{"formula": "Al2CaZn3", "sg": "Cmcm, no. 63", "xc": "r2SCAN", "plasma frequency ωp [eV]": 4.13, "rms Fermi velocity ⟨v_F²⟩^(1/2) [×10⁵ m/s]": 7.52, "product of resistivity and mean free path [×10⁻¹⁶ Ω m²]": 22.6, "lowest Drude plasma frequency [eV]": 2.68, "ħω_p (max) [eV]": 4.90, "resistivity scaling figure of merit ρλ for the best axis [×10⁻¹⁶ Ω m²]": 16.2}
{"formula": "Mg2P2Sr", "sg": "P-3m1, no. 164", "xc": "HSE06", "computed VBM–CBM gap [eV]": 2.1}
{"formula": "Nb3Mn8Fe", "sg": "P3m1", "xc": "r2SCAN", "n(Nb 4d) per atom summed over filled states": 4.4, "niobium 4d band centre (filled states only, Fermi level at zero) [eV]": -2.09, "n(Mn 3d) per atom summed over filled states": 5.7, "manganese 3d band centre (filled states only, Fermi level at zero) [eV]": -2.67, "n(Fe 3d) per atom summed over filled states": 6.5, "iron 3d band centre (filled states only, Fermi level at zero) [eV]": -3.05}
{"formula": "C14H10CuN2O8", "sg": "P-1, no. 2", "xc": "r2SCAN+rVV10", "width of the fully spin-polarized energy window below the VBM [eV]": 0.58, "opposite-spin CBM relative to the overall CBM [eV]": 0.00}
{"formula": "Co3Rh", "sg": "Pm-3m, no. 221", "case": "Au replacing Rh, substituted fraction x = 1/8", "xc": "PBEsol", "remark": "doubtful", "cell spin magnetic moment [μ_B]": 44.75}
{"formula": "Ge3InIr4Mg2", "sg": "P-4m2, no. 115", "xc": "PET-OMat-S (machine-learned potential)", "formation energy per atom [eV atom⁻¹]": -0.3}
{"formula": "AgCu2F8Sc", "sg": "I-4, no. 82", "case": "(001) biaxial strain, ε = +1.2%", "xc": "r2SCAN", "total magnetic moment per atom [μ_B/atom]": 0.2}
{"formula": "BiHO6Se2", "sg": "Cc, no. 9", "case": "sheet, 2 ML", "xc": "r2SCAN+D3(BJ)", "cleavage energy [J/m2]": 0.4}
{"formula": "LaMgNO", "sg": "P4/mmm, no. 123", "xc": "PBEsol", "bulk modulus B0 [GPa]": 126}
{"formula": "ClO3PuRb", "sg": "P21/m, no. 11", "xc": "r2SCAN", "energy above the ground-state hull [meV/atom]": 5, "crystal binding energy relative to isolated atoms [eV atom⁻¹]": 4.83, "crystal density [g/cm³]": 5.46, "ΔEf with SOC [eV atom⁻¹]": -2.591}
{"formula": "HfZrCrMo3", "sg": "R3m", "xc": "r2SCAN", "formation energy per atom [eV atom⁻¹]": -0.1}
{"formula": "In4Sc", "sg": "I4/m, no. 87", "xc": "r2SCAN", "magnitude of the In quadrupole coupling constant [MHz]": 185, "highest ν_NQR(In) [MHz]": 30.1}
{"formula": "SeTe4Zn5", "sg": "P3m1, no. 156", "case": "Br interstitial defect", "xc": "r2SCAN+rVV10", "relaxation volume of one Br interstitial [Å^3]": 32.2, "net cell magnetic moment change ΔM for one added Br atom [μ_B]": 0.50}
{"formula": "Ga2Ru2V3", "sg": "R-3m, no. 166", "xc": "r2SCAN", "modulus of rigidity (G) [GPa]": 103, "Young's modulus [GPa]": 263, "ν": 0.27, "crystal density [g/cm³]": 8.66, "hydrostatic bulk modulus [GPa]": 195, "elastic anisotropy index Aᵁ": 0.47}
{"formula": "Co2B(101)/AlGaN2(010) [wurtzite (10-10)] interface", "xc": "r2SCAN+rVV10", "shortest interatomic distance across the interface [Å]": 1.54, "interfacial dipole [eV]": 0.32}
{"formula": "LuO8Si2Ta", "sg": "I-4, no. 82", "xc": "r2SCAN-L", "remark": "doubtful", "electron band mass [m₀]": 5.38}